DFT results

r2SCAN gives LaCrMnC2 (I-4m2) an unscreened free-electron (Drude) plasma energy of 2.94 eV, a minimum unscreened ħω_p over polarizations of 1.64 eV, an energy of the lowest plasmon mode of 12.19 eV, a −Re(ε)/Im(ε) at a wavelength of 633 nm of 0.04, a solar-weighted absorptance of an optically thick sample of 47 % and a VLT (10 nm film) of 30 %.